Simulation summary

[MACE-MPA-0 (machine-learned potential)] Li₈In₄AlGaAs₂ (C2/m): unit-cell volume (32 atoms) = 574.3 Å³
[vdW-DF3-opt2] Ge3TeSe2 (P3m1): unit-cell volume = 145.9 Å³, number of atoms in the cell = 6, volume per atom = 24.32 Å³